First-principles data

## Fr4MnSb2Cl12 (R-3m)
r²SCAN+U+rVV10 results
band centre from the valence band top (filled shells, Cl 3p): -2.69 eV

## CsKSiTe2Se (C2/m)
r²SCAN+rVV10 results
band centre from the valence band top (filled shells, Te 5s): -10.28 eV
electrons per atom (filled shells, Te 5p): 4.7
band centre from the valence band top (filled shells, Te 5p): -1.64 eV
electrons per atom (filled shells, Se 4p): 4.9
band centre from the valence band top (filled shells, Se 4p): -1.66 eV

## NaMnIn2Cl5 (Cmc2_1)
r²SCAN+U+rVV10 results
band centre from the valence band top (filled shells, Cl 3p): -3.10 eV

## MnAs2S4 (C2/m)
r²SCAN+rVV10 results
band centre from the valence band top (filled shells, S 3p): -3.39 eV

## Rb2PuHCl6 (P-1)
r²SCAN+U results
band centre from the valence band top (filled shells, H 1s): -6.90 eV
electrons per atom (filled shells, Cl 3p): 5.5
band centre from the valence band top (filled shells, Cl 3p): -2.60 eV

## BiAuBr6 (P-1)
r²SCAN+rVV10 results
band centre from the valence band top (filled shells, Br 4p): -1.64 eV

## Cu2CoSiS4 (I-42m)
r²SCAN results
band centre from the valence band top (filled shells, S 3p): -4.52 eV

## K2PaI2Br4 (C2/m)
r²SCAN+rVV10 results
band centre from the valence band top (filled shells, I 5p): -2.64 eV
electrons per atom (filled shells, Br 4p): 5.4
band centre from the valence band top (filled shells, Br 4p): -3.47 eV

## BaLaAuTeS2 (Cmcm)
r²SCAN+rVV10 results
band centre from the valence band top (filled shells, Au 5d): -4.07 eV
electrons per atom (filled shells, Te 5s): 1.8
band centre from the valence band top (filled shells, Te 5s): -10.96 eV
electrons per atom (filled shells, Te 5p): 4.8
band centre from the valence band top (filled shells, Te 5p): -2.42 eV
electrons per atom (filled shells, S 3p): 4.9

## RbPuTe2 (R-3m)
r²SCAN+rVV10 results
band centre from the valence band top (filled shells, Te 5s): -10.70 eV
electrons per atom (filled shells, Te 5p): 4.6
band centre from the valence band top (filled shells, Te 5p): -2.34 eV

## KLiNp2Br8 (P-1)
r²SCAN+U results
band centre from the valence band top (filled shells, Br 4p): -2.41 eV

## Rb2TlSbCl6 (P2_1/c)
r²SCAN+rVV10 results
band centre from the valence band top (filled shells, Sb 5s): -7.76 eV
electrons per atom (filled shells, Sb 5p): 1.9
electrons per atom (filled shells, Cl 3p): 5.5
band centre from the valence band top (filled shells, Cl 3p): -2.96 eV